## Sc$_4$GeTe$_3$ in Pm$\bar{3}$m
LDA results
volume of the conventional unit cell: 181.2 Å³
number of atoms in the cell: 8

## barium samarium bismuth oxide (Ba$_2$SmBiO$_6$) in R$\bar{3}$
r2SCAN results
volume of the conventional unit cell (hexagonal axes): 491.7 Å³
number of atoms in the cell: 30

## GeAs in P6$_3$mc
r²SCAN+D4 results
conventional cell volume (Z = 4): 191.1 Å³

## Ga$_3$As$_2$Sb in I$\bar{4}$m2
PBE+D3 results
volume of the unit cell (Z = 2): 307.7 Å³

## Cd2SnGeAs4 in I-42m
r2SCAN results
unit cell volume: 428.7 Å³
number of atoms in the cell: 16
volume per atom: 26.80 Å³

## SnGeSe$_2$ in Pmc2$_1$
rev-vdW-DF2 results
unit cell volume: 202.5 Å³
number of atoms in the cell: 8
volume per atom: 25.32 Å³

## cesium rubidium calcium antimonide (CsRbCa$_2$Sb$_2$) in P4mm
HSE06 results
volume of the conventional unit cell: 256.1 Å³
number of atoms in the cell: 6
volume per atom: 42.69 Å³

## perovskite-type RbTaO$_3$
MACE-MPA-0 (machine-learned potential) results
cell volume (5 atoms): 67.59 Å³